First-principles data

[r²SCAN] Pd2Te [Pnma]: EFG Vzz (Te) = -3.81 ×10²¹ V/m², Te quadrupolar asymmetry parameter ηQ = 0.78
[r²SCAN] Ca3Pd2Sn4 [C2/m]: EFG Vzz (Pd) = 4.61 ×10²¹ V/m², Pd quadrupolar asymmetry parameter ηQ = 0.00, Pd quadrupolar coupling constant CQ (absolute value) = 73.5 MHz, maximum palladium nuclear quadrupole resonance (NQR) frequency = 22.0 MHz
[r²SCAN] Ga3MnRh4 [Pmmm]: EFG Vzz (Mn) = -1.61 ×10²¹ V/m², Mn quadrupolar asymmetry parameter ηQ = 0.67, Mn quadrupolar coupling constant CQ (absolute value) = 12.9 MHz, maximum manganese nuclear quadrupole resonance (NQR) frequency = 3.60 MHz
[r2SCAN+rVV10] CuSbSe3 [Cmc21]: EFG Vzz (Cu) = -1.20 ×10²¹ V/m², Cu quadrupolar asymmetry parameter ηQ = 0.58, Cu quadrupolar coupling constant CQ (absolute value) = 6.37 MHz, maximum copper nuclear quadrupole resonance (NQR) frequency = 3.36 MHz, EFG Vzz (Sb) = -6.57 ×10²¹ V/m², Sb quadrupolar asymmetry parameter ηQ = 0.54
[r²SCAN] LaRhTe [P3m1]: EFG Vzz (La) = -0.83 ×10²¹ V/m², La quadrupolar asymmetry parameter ηQ = 0.00, La quadrupolar coupling constant CQ (absolute value) = 4.12 MHz, maximum lanthanum nuclear quadrupole resonance (NQR) frequency = 0.883 MHz, EFG Vzz (Rh) = 14.0 ×10²¹ V/m², Rh quadrupolar asymmetry parameter ηQ = 0.00
[r²SCAN] Cr8Mn3NiS16 [R3m]: EFG Vzz (Ni) = -6.73 ×10²¹ V/m², Ni quadrupolar asymmetry parameter ηQ = 0.00, Ni quadrupolar coupling constant CQ (absolute value) = 26.4 MHz, maximum nickel nuclear quadrupole resonance (NQR) frequency = 13.2 MHz
[r²SCAN] ordered Cd0.5Zn0.5S [P-4m2]: EFG Vzz (S) = -1.94 ×10²¹ V/m², S quadrupolar asymmetry parameter ηQ = 0.43, S quadrupolar coupling constant CQ (absolute value) = 3.25 MHz, maximum sulfur nuclear quadrupole resonance (NQR) frequency = 1.68 MHz
[r2SCAN+U+rVV10] Br12Cu5Rh [C2/m]: EFG Vzz (Rh) = 3.67 ×10²¹ V/m², Rh quadrupolar asymmetry parameter ηQ = 0.36
[r²SCAN] Bi2NbZr8 [C2/m]: EFG Vzz (Nb) = 14.0 ×10²¹ V/m², Nb quadrupolar asymmetry parameter ηQ = 0.21, Nb quadrupolar coupling constant CQ (absolute value) = 108 MHz, maximum niobium nuclear quadrupole resonance (NQR) frequency = 18.0 MHz, EFG Vzz (Bi) = 9.99 ×10²¹ V/m², Bi quadrupolar asymmetry parameter ηQ = 0.50
[r²SCAN] La3RuPd [P-1]: EFG Vzz (Ru) = -18.9 ×10²¹ V/m², Ru quadrupolar asymmetry parameter ηQ = 0.25, Ru quadrupolar coupling constant CQ (absolute value) = 210 MHz, maximum ruthenium nuclear quadrupole resonance (NQR) frequency = 62.3 MHz, EFG Vzz (Pd) = 9.13 ×10²¹ V/m², Pd quadrupolar asymmetry parameter ηQ = 0.80
[r2SCAN+rVV10] C13H9NO2 [P21]: EFG Vzz (N) = -7.63 ×10²¹ V/m², N quadrupolar asymmetry parameter ηQ = 0.32, N quadrupolar coupling constant CQ (absolute value) = 3.77 MHz, maximum nitrogen nuclear quadrupole resonance (NQR) frequency = 3.13 MHz
[r²SCAN] CuInRhSr [R3m]: EFG Vzz (Cu) = 6.35 ×10²¹ V/m², Cu quadrupolar asymmetry parameter ηQ = 0.00, Cu quadrupolar coupling constant CQ (absolute value) = 33.8 MHz, maximum copper nuclear quadrupole resonance (NQR) frequency = 16.9 MHz, EFG Vzz (In) = 22.5 ×10²¹ V/m², In quadrupolar asymmetry parameter ηQ = 0.00
[r²SCAN] Be2F8NaRb3 [P-3m1]: EFG Vzz (Na) = -0.124 ×10²¹ V/m², Na quadrupolar asymmetry parameter ηQ = 0.00, Na quadrupolar coupling constant CQ (absolute value) = 0.312 MHz, maximum sodium nuclear quadrupole resonance (NQR) frequency = 0.156 MHz, EFG Vzz (Be) = -0.20 ×10²¹ V/m², Be quadrupolar asymmetry parameter ηQ = 0.00
[r²SCAN] As2CrO2Y2Zn [P-4m2]: EFG Vzz (Y) = 8.10 ×10²¹ V/m², Y quadrupolar asymmetry parameter ηQ = 0.01, EFG Vzz (Cr) = 1.37 ×10²¹ V/m², Cr quadrupolar asymmetry parameter ηQ = 0.00, Cr quadrupolar coupling constant CQ (absolute value) = 4.97 MHz, maximum chromium nuclear quadrupole resonance (NQR) frequency = 2.49 MHz
[r²SCAN] MnPdCuAu [I-4m2]: EFG Vzz (Mn) = -1.38 ×10²¹ V/m², Mn quadrupolar asymmetry parameter ηQ = 0.00, Mn quadrupolar coupling constant CQ (absolute value) = 11.0 MHz, maximum manganese nuclear quadrupole resonance (NQR) frequency = 3.30 MHz, EFG Vzz (Pd) = 3.91 ×10²¹ V/m², Pd quadrupolar asymmetry parameter ηQ = 0.00
[r2SCAN+rVV10] C5H9Br4FeN2 [P21]: EFG Vzz (Fe) = 0.91 ×10²¹ V/m², Fe quadrupolar asymmetry parameter ηQ = 0.09
[r2SCAN+rVV10] AgBaSe4Ta [P21/m]: EFG Vzz (Ag) = -7.33 ×10²¹ V/m², Ag quadrupolar asymmetry parameter ηQ = 0.49, EFG Vzz (Ba) = -6.68 ×10²¹ V/m², Ba quadrupolar asymmetry parameter ηQ = 0.55, Ba quadrupolar coupling constant CQ (absolute value) = 38.1 MHz, maximum barium nuclear quadrupole resonance (NQR) frequency = 20.0 MHz
[r²SCAN] Co3GaLa3 [Cmcm]: EFG Vzz (Ga) = -5.93 ×10²¹ V/m², Ga quadrupolar asymmetry parameter ηQ = 0.78, Ga quadrupolar coupling constant CQ (absolute value) = 24.5 MHz, maximum gallium nuclear quadrupole resonance (NQR) frequency = 13.4 MHz
[r2SCAN+rVV10] Ag3Bi4MgSr2 [P-4m2]: EFG Vzz (Sr) = 1.29 ×10²¹ V/m², Sr quadrupolar asymmetry parameter ηQ = 0.03, Sr quadrupolar coupling constant CQ (absolute value) = 9.52 MHz, maximum strontium nuclear quadrupole resonance (NQR) frequency = 1.59 MHz, EFG Vzz (Mg) = -0.39 ×10²¹ V/m², Mg quadrupolar asymmetry parameter ηQ = 0.00
[r²SCAN] beta-molybdenum diboride [R-3m]: EFG Vzz (Mo) = -4.55 ×10²¹ V/m², Mo quadrupolar asymmetry parameter ηQ = 0.00, Mo quadrupolar coupling constant CQ (absolute value) = 2.42 MHz, maximum molybdenum nuclear quadrupole resonance (NQR) frequency = 0.726 MHz
[r²SCAN] Au7In2SnSb2 [C2/m]: EFG Vzz (In) = -18.2 ×10²¹ V/m², In quadrupolar asymmetry parameter ηQ = 0.51, In quadrupolar coupling constant CQ (absolute value) = 339 MHz, maximum indium nuclear quadrupole resonance (NQR) frequency = 55.3 MHz, EFG Vzz (Sn) = -15.5 ×10²¹ V/m², Sn quadrupolar asymmetry parameter ηQ = 0.41
[r²SCAN] ErGa3 [Pm-3m]: EFG Vzz (Er) = 0.00 ×10²¹ V/m², EFG Vzz (Ga) = 7.42 ×10²¹ V/m², Ga quadrupolar asymmetry parameter ηQ = 0.00, Ga quadrupolar coupling constant CQ (absolute value) = 30.7 MHz, maximum gallium nuclear quadrupole resonance (NQR) frequency = 15.3 MHz
[r²SCAN] O7TaY3 [Cmcm]: EFG Vzz (Ta) = 32.5 ×10²¹ V/m², Ta quadrupolar asymmetry parameter ηQ = 0.34, Ta quadrupolar coupling constant CQ (absolute value) = 2490 MHz, maximum tantalum nuclear quadrupole resonance (NQR) frequency = 527 MHz
[r²SCAN] Au5MgZn6 [Immm]: EFG Vzz (Mg) = 0.99 ×10²¹ V/m², Mg quadrupolar asymmetry parameter ηQ = 0.42, Mg quadrupolar coupling constant CQ (absolute value) = 4.75 MHz, maximum magnesium nuclear quadrupole resonance (NQR) frequency = 1.38 MHz